First-principles data

LiBaPdAl (P4/nmm) by DFT (PBE) → cell volume (Z = 2) 228.6 Å³
PtIn2Te5 (R-3m) by r2SCAN+rVV10 → cell volume (hexagonal axes, 24 atoms) 675.6 Å³, volume per atom 28.15 Å³
YAlF6 (Fm-3m) by r2SCAN+rVV10 → cell volume (Z = 4) 499.2 Å³
tetragonal LiBa2NS (P4/mmm) by DFT (PBEsol) → cell volume 115.9 Å³, number of atoms in the cell 5, volume per atom 23.18 Å³
orthorhombic ZnSn2O5 (Cmcm) by hybrid DFT (HSE06) → cell volume 417.0 Å³, number of atoms in the cell 32
rhombohedral BaZnSeTe (R3m) by DFT (PBE) → cell volume (hexagonal axes, Z = 3) 376.1 Å³
tetragonal NbAl (I41/amd) by DFT (PBEsol) → cell volume 266.8 Å³, number of formula units Z 8
tetragonal ordered In0.8Al0.2As (I-4) by hybrid DFT (HSE06) → cell volume 543.1 Å³, number of atoms in the cell 20
tetragonal Fe4Rh5Cu (P4/mmm) by DFT (r2SCAN) → cell volume 132.7 Å³, number of formula units Z 1
PbSiO4 (I-4) by DFT (PBEsol) → cell volume 216.2 Å³, number of atoms in the cell 12
rhombohedral CaGa2Sb2O7 (R32) by OFR2 → cell volume (hexagonal axes, 36 atoms) 564.5 Å³
NdMgNi4 (F-43m) by DFT (r2SCAN) → cell volume (Z = 4) 347.5 Å³
rhombohedral perovskite CsGeI3 by DFT (PBEsol) → cell volume (hexagonal axes, 15 atoms) 599.5 Å³
orthorhombic Sn2Cd2S3Se (Pmm2) by DFT (PBEsol) → cell volume 237.0 Å³, number of formula units Z 1
cubic LuAlH6 (Fm-3m) by DFT (PBEsol) → cell volume 421.4 Å³, number of formula units Z 4
tetragonal MnFeNi2 (P4/mmm) by RPBE → cell volume 47.40 Å³, number of formula units Z 1
rhombohedral YGaN2 (R-3m) by optB88-vdW → cell volume (hexagonal axes, 12 atoms) 145.8 Å³, volume per atom 12.15 Å³
monoclinic Y4Hf3ZrPb4 (C2/m) by hybrid DFT (HSE06) → cell volume 638.5 Å³, number of formula units Z 2
monoclinic MgBiS2Br (C2/m) by DFT (r2SCAN) → cell volume 481.6 Å³, number of formula units Z 4
perovskite RbCuF3 (I4/mcm) by DFT (r2SCAN) → cell volume (20 atoms) 284.2 Å³, volume per atom 14.21 Å³
L21 MnNi2Si by PET-OMat-S (machine-learned potential) → cell volume 183.4 Å³, number of atoms in the cell 16
monoclinic LiC2O2 (C2/m) by DFT (r2SCAN) → cell volume (Z = 4) 219.4 Å³
CaAl2La (Fm-3m) by OFR2 → cell volume (16 atoms) 414.7 Å³, volume per atom 25.92 Å³
orthorhombic InGaS3 (Cmc21) by DFT (PBE) → cell volume (20 atoms) 455.6 Å³, volume per atom 22.78 Å³